First-principles data

Crystal, Space group, Functional, Remark, Energy of mixing from Li3TaO4 and Na3TaO4 in the C2/m structure [meV/atom]
NaLi2TaO4, C2/m, BLYP, doubtful: the cell and its end members may not have kept one structure, 16.12